Computed values

BaNbSbO6 (P-31c), antimony vacancy (V_Sb) by r2SCAN with HSE06 band edges → N_unpaired (q = +1) 0.00, N_unpaired (q = 0) 1, N_unpaired (q = -1) 0.00, N_unpaired (q = -2) 1, N_unpaired (q = -3) 0.00, N_unpaired (q = -5) 0.00
YP5O14 (C2/c), interstitial O by r2SCAN with HSE06 band edges → N_unpaired (q = +2) 0.00, N_unpaired (q = +1) 1, N_unpaired (q = 0) 0.00, N_unpaired (q = -1) 1, N_unpaired (q = -2) 0.00
ZnWN2 (P63/mmc), nitrogen vacancy (V_N) by r2SCAN with HSE06 band edges → N_unpaired (q = +1) 0.00, N_unpaired (q = 0) 1, N_unpaired (q = -1) 2, N_unpaired (q = -2) 1
Ga3AlN4 (Pm), magnesium substituting for gallium (Mg_Ga), site 1a at 0.5 0 0.67 by r2SCAN with HSE06 band edges (remark: further charges may be stable) → N_unpaired (q = 0) 1, N_unpaired (q = -1) 0.00
Ba5Sb4 (Cmce), oxygen substituting for antimony (O_Sb), site 8d at 0.2 0 0 by r2SCAN+rVV10 with HSE06 band edges → N_unpaired (q = +1) 0.00, N_unpaired (q = 0) 1, N_unpaired (q = -1) 0.00
4H-aluminium nitride, carbon substituting for nitrogen (C_N), site 2a at 0 0 0.31 by r2SCAN with HSE06 band edges → N_unpaired (q = +2) 3, N_unpaired (q = +1) 2, N_unpaired (q = 0) 1, N_unpaired (q = -1) 0.00
ZnInAlO4 (Cmcm), N on O's site, site 8g at 0.24 0.51 0.25 by r2SCAN with HSE06 band edges → N_unpaired (q = 0) 1, N_unpaired (q = -1) 0.00
MgAl2TiO6 (R3), niobium substituting for titanium (Nb_Ti) by r2SCAN with HSE06 band edges (remark: further charges may be stable) → N_unpaired (q = +1) 0.00, N_unpaired (q = 0) 1
CuBO2 (I-42d), fluorine substituting for oxygen (F_O) by r2SCAN with HSE06 band edges → N_unpaired (q = +1) 0.00, N_unpaired (q = 0) 1, N_unpaired (q = -1) 0.00
Sr2CoTaO6 (Fm-3m), tungsten substituting for tantalum (W_Ta) by r2SCAN with HSE06 band edges (remark: further charges may be stable) → N_unpaired (q = +1) 0.00, N_unpaired (q = 0) 1
Mg5ZnO6 (C2/m), lithium substituting for magnesium (Li_Mg), site 4g at 0 0.33 0 by r2SCAN with HSE06 band edges (remark: further charges may be stable) → N_unpaired (q = 0) 1, N_unpaired (q = -1) 0.00
Ag2ZnSiS4 (Pmn21), Zn vacancy by r2SCAN with HSE06 band edges → N_unpaired (q = 0) 0.00, N_unpaired (q = -1) 1, N_unpaired (q = -2) 0.00
TlLaGeSe4 (Pbca), Mg on La's site by r2SCAN+rVV10 with HSE06 band edges → N_unpaired (q = +1) 0.00, N_unpaired (q = 0) 1, N_unpaired (q = -1) 0.00
RbNdMo2O8 (Pbcn), rubidium vacancy (V_Rb) by r2SCAN with HSE06 band edges (remark: further charges may be stable) → N_unpaired (q = 0) 1, N_unpaired (q = -1) 0.00
Lu2WO6 (P212121), interstitial W by r2SCAN with HSE06 band edges (remark: further charges may be stable; From another starting structure this defect rearranged the whole cell, so a lower form exists, its energies are upper limits, and its levels may be wrong) → N_unpaired (q = +6) 0.00, N_unpaired (q = +5) 1, N_unpaired (q = +2) 0.00, N_unpaired (q = +1) 1, N_unpaired (q = 0) 0.00
AgMgGaSe3 (Cm), Ga vacancy by r2SCAN+rVV10 with HSE06 band edges (remark: further charges may be stable) → N_unpaired (q = +1) 0.00, N_unpaired (q = -1) 0.00, N_unpaired (q = -2) 1
Ca3MgO4 (Cmmm), fluorine substituting for oxygen (F_O), site 4i at 0 0.26 0 by r2SCAN with HSE06 band edges (remark: further charges may be stable) → N_unpaired (q = +1) 0.00, N_unpaired (q = 0) 1
double perovskite tricalcium tellurate, oxygen self-interstitial (O_i) by r2SCAN with HSE06 band edges → N_unpaired (q = +2) 0.00, N_unpaired (q = +1) 1, N_unpaired (q = 0) 0.00, N_unpaired (q = -2) 0.00
SnGeS3 (P21/c), sulfur-on-germanium antisite defect (S_Ge) by r2SCAN+rVV10 with HSE06 band edges → N_unpaired (q = +2) 0.00, N_unpaired (q = 0) 0.00, N_unpaired (q = -1) 1, N_unpaired (q = -2) 0.00
lithium hexafluorohafnate (P-31m), hafnium self-interstitial (Hf_i) by r2SCAN with HSE06 band edges → N_unpaired (q = -2) 0.00
Sr2Si2Se5 (P21/c), silicon vacancy (V_Si), site 4e at 0.49 0.02 0.69 by r2SCAN+rVV10 with HSE06 band edges (remark: further charges may be stable) → N_unpaired (q = +2) 0.00, N_unpaired (q = 0) 0.00, N_unpaired (q = -1) 1, N_unpaired (q = -2) 0.00, N_unpaired (q = -3) 1, N_unpaired (q = -4) 0.00
AgAlO2 (Pna21), interstitial O by r2SCAN with HSE06 band edges → N_unpaired (q = +1) 1, N_unpaired (q = -1) 1, N_unpaired (q = -2) 0.00
In2AsP (P-4m2), O on As's site by r2SCAN+rVV10 with HSE06 band edges → N_unpaired (q = +1) 0.00, N_unpaired (q = 0) 1
Ca2Bi2Se5 (P-3m1), selenium vacancy (V_Se), site 2d at 1/3 2/3 0.41 by r2SCAN+rVV10 with HSE06 band edges → N_unpaired (q = +2) 0.00, N_unpaired (q = +1) 1, N_unpaired (q = 0) 0.00, N_unpaired (q = -2) 0.00